First-principles data

Hf3RuAl3Ge2 (space group P-62m); r2SCAN; conventional cell volume (Z = 1) 152.3 Å³; volume per atom 16.92 Å³
Cs<sub>2</sub>KNiF<sub>6</sub> (space group I4/mmm); r2SCAN+U; conventional cell volume (20 atoms) 355.6 Å³